| crystal | symmetry | case | method | remark | result |
|---|---|---|---|---|---|
| KBi$_{2}$CuS$_{4}$ | Cmc2$_{1}$, no. 36 | Tb at the Bi position (Tb$_{Bi}$), Wyck. 4a, frac. coords. 0 0.35 0.21, most defect-favoring growth limit | r²SCAN with HSE06 band edges | - | formation energy with Fermi level at valence band top (charge +2) 0.90 eV; formation energy with Fermi level at valence band top (charge +1) 0.12 eV; formation energy with Fermi level at valence band top (charge 0) 0.22 eV |
| ZnGa2O4 | Imma | Cl on O's site, site 8i at 0.24 0.25 1.0, in the growth that favours it most | r²SCAN with HSE06 band edges | further charges may be stable | formation energy with Fermi level at valence band top (charge 0) 2.87 eV |
| Cu$_{3}$Ga$_{3}$Te$_{4}$Se$_{2}$ | C2, no. 5 | Co at the Cu position (Co$_{Cu}$), Wyckoff position 4c at (0.13, 0.51, 0.38), growth conditions giving the defect its lowest formation energy | r²SCAN+rVV10 with HSE06 band edges | further charges may be stable | formation energy with Fermi level at valence band top (charge +1) 0.00 eV; formation energy with Fermi level at valence band top (charge 0) 0.43 eV; formation energy with Fermi level at valence band top (charge -1) 2.10 eV; formation energy with Fermi level at valence band top (charge -2) 4.01 eV |
| NaS$_{2}$ | I$\bar{4}$2d, no. 122 | As at the S position (As$_{S}$), site 16e, (x, y, z) = (0.12, 0.65, 0.65), μ limit with the lowest defect E$_{form}$ | r²SCAN with HSE06 band edges | - | formation energy with Fermi level at valence band top (charge +1) 0.73 eV; formation energy with Fermi level at valence band top (charge 0) 1.54 eV; formation energy with Fermi level at valence band top (charge -1) 3.28 eV |
| BaZn$_{2}$(PO$_{4}$)$_{2}$ | P2$_{1}$/c, no. 14 | Al at the Zn position (Al$_{Zn}$), site 4e, (x, y, z) = (0.09, 0.68, 0.06), μ limit with the lowest defect E$_{form}$ | r²SCAN with HSE06 band edges | - | formation energy with Fermi level at valence band top (charge +1) -3.62 eV; formation energy with Fermi level at valence band top (charge -1) 7.24 eV |
| Sr$_{2}$Bi$_{2}$O$_{2}$Se$_{3}$ | C2/m, no. 12 | Li at the Sr position (Li$_{Sr}$), growth conditions giving the lowest defect formation energy | r²SCAN with HSE06 band edges | - | formation energy with Fermi level at valence band top (charge 0) 0.87 eV; formation energy with Fermi level at valence band top (charge -1) 0.88 eV |
| Cu2HgSiTe3Se | Cm | F on Te's site, site 2a at 0.64 0 0.21, in the growth that favours it most | r²SCAN+rVV10 with HSE06 band edges | further charges may be stable | formation energy with Fermi level at valence band top (charge +1) 1.15 eV; formation energy with Fermi level at valence band top (charge -1) 2.04 eV |
| Bi$_{7}$Nb$_{3}$O$_{18}$ | P1, no. 1 | H at an interstitial site (H$_{i}$), growth conditions giving the lowest defect formation energy | r²SCAN with HSE06 band edges | - | formation energy with Fermi level at valence band top (charge +1) -1.40 eV; formation energy with Fermi level at valence band top (charge -1) 4.10 eV |
| scheelite-type BaWO$_{4}$ | I4$_{1}$/a, no. 88 | interstitial O (O$_{i}$), growth conditions giving the lowest defect formation energy | r²SCAN with HSE06 band edges | - | formation energy with Fermi level at valence band top (charge +3) -0.12 eV; formation energy with Fermi level at valence band top (charge +1) 1.29 eV; formation energy with Fermi level at valence band top (charge 0) 2.19 eV; formation energy with Fermi level at valence band top (charge -1) 5.20 eV; formation energy with Fermi level at valence band top (charge -2) 8.54 eV |
| Ba$_{2}$In$_{5}$P$_{5}$ | Pnma, no. 62 | C at the P position (C$_{P}$), Wyckoff position 4c at (0.3, 0.25, 0.12), growth conditions giving the defect its lowest formation energy | r²SCAN+rVV10 with HSE06 band edges | - | formation energy with Fermi level at valence band top (charge 0) 2.77 eV; formation energy with Fermi level at valence band top (charge -1) 2.79 eV |
| chalcopyrite ZnSnP$_{2}$ | - | O at the P position (O$_{P}$), growth conditions giving the lowest defect formation energy | r²SCAN with HSE06 band edges | further charges may be stable | formation energy with Fermi level at valence band top (charge +1) 1.19 eV; formation energy with Fermi level at valence band top (charge -1) 3.02 eV; formation energy with Fermi level at valence band top (charge -2) 4.88 eV; formation energy with Fermi level at valence band top (charge -3) 6.87 eV |
| AgIn2SbTe2 | Cmc21 | Sr on Ag's site, in the growth that favours it most | r²SCAN+rVV10 with HSE06 band edges | - | formation energy with Fermi level at valence band top (charge +1) 1.37 eV; formation energy with Fermi level at valence band top (charge 0) 1.84 eV; formation energy with Fermi level at valence band top (charge -1) 2.66 eV |
| Tm4O4(BO3)Cl | P21/c | O vacancy, site 4e at 0.08 0.62 0.59, in the growth that favours it most | r²SCAN with HSE06 band edges | further charges may be stable | formation energy with Fermi level at valence band top (charge +2) -5.94 eV; formation energy with Fermi level at valence band top (charge +1) -1.96 eV; formation energy with Fermi level at valence band top (charge 0) 2.59 eV; formation energy with Fermi level at valence band top (charge -1) 8.35 eV |
| orthorhombic BaSi$_{2}$ | - | Si vacancy (V$_{Si}$), Wyckoff position 4c at (0.41, 0.25, 0.59), growth conditions giving the defect its lowest formation energy | r²SCAN with HSE06 band edges | - | formation energy with Fermi level at valence band top (charge +2) 0.14 eV; formation energy with Fermi level at valence band top (charge +1) 0.40 eV; formation energy with Fermi level at valence band top (charge 0) 0.95 eV; formation energy with Fermi level at valence band top (charge -2) 3.68 eV |
| Ba$_{3}$Al$_{3}$As$_{5}$ | R$\bar{3}$c, no. 167 | Ba vacancy (V$_{Ba}$), Wyckoff position 12c at (0, 0, 0.1), growth conditions giving the defect its lowest formation energy | r²SCAN+rVV10 with HSE06 band edges | - | formation energy with Fermi level at valence band top (charge 0) 2.09 eV; formation energy with Fermi level at valence band top (charge -1) 2.16 eV; formation energy with Fermi level at valence band top (charge -2) 2.47 eV |
| ordered GaSb$_{0.5}$P$_{0.5}$ | I$\bar{4}$2d, no. 122 | interstitial Sb (Sb$_{i}$), growth conditions giving the lowest defect formation energy | r²SCAN with HSE06 band edges | - | formation energy with Fermi level at valence band top (charge -2) 6.82 eV |
| YPtSb | F$\bar{4}$3m, no. 216 | Ge at the Sb position (Ge$_{Sb}$), growth conditions giving the lowest defect formation energy | r²SCAN with HSE06 band edges | - | formation energy with Fermi level at valence band top (charge 0) 0.47 eV; formation energy with Fermi level at valence band top (charge -1) 0.48 eV |
| Y$_{3}$CuGeSe$_{7}$ | P6$_{3}$, no. 173 | Cu-on-Y antisite defect (Cu$_{Y}$), growth conditions giving the lowest defect formation energy | r²SCAN with HSE06 band edges | - | formation energy with Fermi level at valence band top (charge -1) 2.52 eV; formation energy with Fermi level at valence band top (charge -2) 3.63 eV |
| ordered Cd$_{0.25}$Zn$_{0.75}$Te | P$\bar{4}$3m, no. 215 | interstitial Te (Te$_{i}$), growth conditions giving the lowest defect formation energy | r²SCAN+rVV10 with HSE06 band edges | - | formation energy with Fermi level at valence band top (charge +2) 1.64 eV; formation energy with Fermi level at valence band top (charge +1) 1.92 eV; formation energy with Fermi level at valence band top (charge 0) 2.32 eV; formation energy with Fermi level at valence band top (charge -1) 4.52 eV; formation energy with Fermi level at valence band top (charge -2) 6.66 eV |
| Mg3SeS2 | Immm | F on S's site, in the growth that favours it most | r²SCAN with HSE06 band edges | further charges may be stable | formation energy with Fermi level at valence band top (charge +1) -1.33 eV; formation energy with Fermi level at valence band top (charge -1) 5.27 eV |
| InAsSe$_{3}$ | Cmc2$_{1}$, no. 36 | F at the Se position (F$_{Se}$), Wyck. 4a, frac. coords. 0 0.42 0.32, most defect-favoring growth limit | r²SCAN+rVV10 with HSE06 band edges | further charges may be stable | formation energy with Fermi level at valence band top (charge +1) -0.04 eV; formation energy with Fermi level at valence band top (charge 0) 1.18 eV |
| BaSi$_{4}$O$_{9}$ | P321, no. 150 | K at the Ba position (K$_{Ba}$), growth conditions giving the lowest defect formation energy | r²SCAN with HSE06 band edges | further charges may be stable | formation energy with Fermi level at valence band top (charge 0) 1.49 eV; formation energy with Fermi level at valence band top (charge -1) 2.93 eV |
| ordered ZnSe$_{0.75}$S$_{0.25}$ | R3m, no. 160 | H at an interstitial site (H$_{i}$), growth conditions giving the lowest defect formation energy | r²SCAN with HSE06 band edges | - | formation energy with Fermi level at valence band top (charge +1) 0.76 eV; formation energy with Fermi level at valence band top (charge 0) 2.91 eV; formation energy with Fermi level at valence band top (charge -1) 3.89 eV |
| Bi$_{2}$GeO$_{5}$ | Cmc2$_{1}$, no. 36 | interstitial O (O$_{i}$), growth conditions giving the lowest defect formation energy | r²SCAN with HSE06 band edges | further charges may be stable | formation energy with Fermi level at valence band top (charge +4) 1.34 eV; formation energy with Fermi level at valence band top (charge +3) 1.13 eV; formation energy with Fermi level at valence band top (charge +2) 0.99 eV; formation energy with Fermi level at valence band top (charge +1) 1.77 eV; formation energy with Fermi level at valence band top (charge 0) 2.48 eV; formation energy with Fermi level at valence band top (charge -1) 4.03 eV |